DFT results

[GAM] Ag2ZnSiSSe3 [Cm]: unit-cell volume (16 atoms) = 405.6 Å³
[LDA] ordered Cd0.75Zn0.25S [P-43m]: unit cell volume (8 atoms) = 181.6 Å³
[MACE-MPA-0 (machine-learned potential)] V2Ir3In [P4/mmm]: cell volume V = 89.56 Å³, number of atoms in the cell = 6, volume per atom = 14.93 Å³
[r2SCAN+rVV10] TlSn2IrS6 [C2/m]: cell volume V = 516.4 Å³, number of formula units Z = 2, volume per atom = 25.82 Å³
[LDA] Hf2TiRh [P4/mmm]: cell volume V = 68.40 Å³, number of atoms in the cell = 4, volume per atom = 17.10 Å³
[r2SCAN] Li2TiSiO5 [P4/nmm]: unit cell volume (Z = 2) = 181.4 Å³
[r2SCAN] ScZr2Ga9 [P4/mmm]: unit-cell volume (Z = 1) = 204.1 Å³
[MACE-MPA-0 (machine-learned potential)] Cu4P [I4/m]: unit cell volume = 120.9 Å³, number of formula units Z = 2
[SevenNet-l3i5 (machine-learned potential)] ZrIr2Ga [I4/mmm]: unit cell volume = 128.4 Å³, number of formula units Z = 2
[PBEsol] Mo3Ag [Cmmm]: unit cell volume = 125.1 Å³, number of formula units Z = 2, volume per atom = 15.64 Å³
[r2SCAN] Mg4RhPd2Au [R-3m]: cell volume (hexagonal axes, 24 atoms) = 379.1 Å³, volume per atom = 15.80 Å³
[r2SCAN+U] ZnMnVO4 [Imma]: unit cell volume (28 atoms) = 305.5 Å³
[r2SCAN] Ti3Al (trititanium aluminide) [P6_3/mmc]: unit cell volume = 132.4 Å³, number of formula units Z = 2
[r2SCAN] SnP7 [R-3]: conventional cell volume (hexagonal axes, Z = 6) = 1284 Å³
[r2SCAN] Fe4Ir [R-3m]: volume of the conventional unit cell (hexagonal axes, 15 atoms) = 187.2 Å³, volume per atom = 12.48 Å³
[r2SCAN] SrNi2As2 [I4/mmm]: volume of the unit cell (Z = 2) = 182.6 Å³
[r2SCAN+D3(BJ)] KNaCdSn [F-43m]: cell volume (16 atoms) = 417.2 Å³
[r2SCAN] MoCu4Al3 [P4/mmm]: cell volume V = 104.6 Å³, number of formula units Z = 1
[PBE] TiMoN2 [P-6m2]: volume of the unit cell (Z = 2) = 79.50 Å³, volume per atom = 9.938 Å³
[r2SCAN] MnGaAl [Amm2] (remark: doubtful): cell volume V (12 atoms) = 194.8 Å³, volume per atom = 16.24 Å³
[PBEsol] T′-lanthanum copper oxide [I4/mmm]: cell volume (14 atoms) = 196.1 Å³
[r2SCAN] LuTaGe [P4/nmm]: conventional cell volume (Z = 2) = 120.3 Å³
[RPBE] MgHgZn2O4 [Pm]: conventional cell volume = 112.0 Å³, number of atoms in the cell = 8, volume per atom = 14.00 Å³
[SCAN] beta-uranyl oxide (remark: it relaxed far from the starting structure): volume of the unit cell = 604.0 Å³, number of formula units Z = 10
[rev-vdW-DF2] LiCNS [R3m]: volume of the conventional unit cell (hexagonal axes) = 241.1 Å³, number of formula units Z = 3
[r2SCAN] Ti4InB2C2 [R3m]: unit cell volume (hexagonal axes, Z = 3) = 316.4 Å³
[PBEsol] Pb2ZrTiO6 (lead zirconate titanate 50/50) [R3m]: unit cell volume (hexagonal axes, 30 atoms) = 399.6 Å³
[r2SCAN+rVV10] Cu2MgSnTe4 [I-42m]: unit cell volume (16 atoms) = 472.3 Å³
[PET-OMAD-S (machine-learned potential)] Ti2Ru4RhAl3 [P4mm]: unit cell volume = 135.5 Å³, number of formula units Z = 1
[r2SCAN] CaZn3Ga [I4mm]: unit cell volume (Z = 2) = 186.7 Å³, volume per atom = 18.67 Å³
[PBE] Na6ZnSn2 [C2/m]: unit cell volume = 515.6 Å³, number of atoms in the cell = 18, volume per atom = 28.64 Å³
[PBEsol] HfSc2Mn3Ge3 [Amm2]: unit cell volume = 280.9 Å³, number of atoms in the cell = 18